Computed values

CrMnAs2 (P21/m) by PBE → mass density 7.11 g/cm^3, energy above the lowest-energy combination of other phases 15 meV atom⁻¹, cohesion energy 3.70 eV atom⁻¹, density of states at the Fermi level 0.79 per eV per atom